Calculated properties

hexagonal Na₃As (101̄1) covered by wurtz-kesterite Ag₂ZnSiS₄ (010) | r2SCAN+rVV10 | work of separation: 0.78 J/m² | shortest distance across: 2.38 Å | interface dipole: 2.34 eV
cubic BeSe (110) covered by cubic CaS (100) | r2SCAN+rVV10 | work of separation: 0.295 J/m² | shortest distance across: 2.12 Å | interface dipole: -0.978 eV
cubic NaBr (110) covered by rhombohedral PtTe (0001) | r2SCAN+rVV10 (remark: this method failed a lab check: work of separation) | work of separation: 0.241 J/m²
hexagonal InGaO₃ (0001) covered by hexagonal GaN (0001)A | r2SCAN+rVV10 | work of separation: 2.64 J/m² | shortest distance across: 1.79 Å | interface dipole: -0.196 eV
tetragonal Ti₄O₅ (001) covered by cubic BaNbO₃ (100) | r2SCAN+rVV10 | work of separation: 3.21 J/m² | shortest distance across: 1.97 Å | contact potential: 0.46 eV
CsCl-type SmRh (111) covered by bcc Li (111), coincidence cell 3 | r2SCAN+rVV10 | work of separation: 2.19 J/m² | shortest distance across: 2.54 Å | contact potential: -0.893 eV
trigonal SnSe₂ (0001) covered by α-Ta (110) | r2SCAN+rVV10 (remark: this method failed a lab check: work of separation) | work of separation: 3.59 J/m²
orthorhombic InS (100) covered by monoclinic YTaO₄ (010) | r2SCAN+rVV10 | work of separation: 0.302 J/m² | shortest distance across: 2.18 Å | interface dipole: -1.64 eV
P63/mmc AgCoO2(10-10) on P42/mnm GeO2(110) | r2SCAN+rVV10 | work of separation: 0.679 J/m² | shortest distance across: 2.02 Å | interface dipole: -0.498 eV
triclinic HfZrO₄ (110) [baddeleyite (110)] covered by trigonal Te (101̄0) | r2SCAN+rVV10 | work of separation: 0.45 J/m² | shortest distance across: 2.70 Å | interface dipole: 0.12 eV
hexagonal NiAs (101̄1) covered by orthorhombic PtSi (100) | r2SCAN+rVV10 | work of separation: 2.64 J/m² | shortest distance across: 2.29 Å | contact potential: 0.472 eV
Pnma BaCl2(100) on P42/mnm SnO2(110), fit 3 | r2SCAN+rVV10 | work of separation: 0.875 J/m² | shortest distance across: 2.43 Å | interface dipole: -0.671 eV
tetragonal SnO₂ (101) covered by orthorhombic SrZnO₂ (001) | r2SCAN+rVV10 | work of separation: 2.34 J/m² | shortest distance across: 1.96 Å | interface dipole: -1.48 eV
hexagonal TaB₂ (101̄2) covered by orthorhombic Ti₃B₄ (001) | r2SCAN+rVV10 | work of separation: 4.86 J/m² | shortest distance across: 2.42 Å | contact potential: -0.20 eV
Pm-3m BaSnO3(110) on P2/c ScNbO4(110) | r2SCAN+rVV10 | work of separation: 1.68 J/m² | shortest distance across: 1.90 Å | interface dipole: -0.248 eV
orthorhombic MoO₃ (100) covered by tetragonal Th₂N₂Te (102) | r2SCAN+rVV10 | work of separation: 0.822 J/m² | shortest distance across: 2.48 Å | interface dipole: -2.49 eV
hexagonal AlN (101̄0) covered by orthorhombic ZnSiN₂ (100) | r2SCAN+rVV10 | work of separation: 4.77 J/m² | shortest distance across: 1.78 Å | interface dipole: 0.767 eV
tetragonal BaTe₃ (001) covered by tetragonal Ba₃In₂O₆ (001) | r2SCAN+rVV10 | work of separation: 0.366 J/m² | shortest distance across: 2.28 Å | interface dipole: -1.52 eV
Pm-3m KZnF3(110) on Pm-3m SrTiO3(110), fit 2 | r2SCAN+rVV10 | work of separation: 2.20 J/m² | shortest distance across: 1.94 Å | interface dipole: 0.384 eV
hexagonal GaN (112̄0) covered by orthorhombic La₃TaO₇ (100) | r2SCAN+rVV10 | work of separation: 1.36 J/m² | shortest distance across: 1.89 Å | interface dipole: -3.19 eV
P63/mmc Co(10-10) on P-6m2 WC(10-10), fit 3 | r2SCAN+rVV10 | work of separation: 4.85 J/m² | shortest distance across: 1.92 Å | contact potential: -0.636 eV
Y (0001) in contact with lithium niobate-structured LiTaO₃ (101̄0) | r2SCAN+rVV10 (remark: this method failed its lab check) | work of separation: 2.02 J/m² | work of adhesion (at most twice the metal's surface energy): 2.02 J/m²
hexagonal V₂AlC (0001) covered by fcc Au (111) | r2SCAN+rVV10 | work of separation: 4.44 J/m² | shortest distance across: 2.75 Å | contact potential: 0.386 eV
cubic CaS (100) covered by tetragonal ZrS (001) | r2SCAN+rVV10 (remark: this method failed a lab check: work of separation) | work of separation: 0.414 J/m²